Simulation summary

Task: estimate the PET-MAD-S 1.6 (machine-learned potential) result for Hg2SnSiAs4 in I-4, No. 82 (+2% equibiaxial strain in (001), other strain components zero).
Answer: wavenumber of the lowest-lying optical phonon at the Brillouin zone centre (negative if imaginary) 36.03 cm⁻¹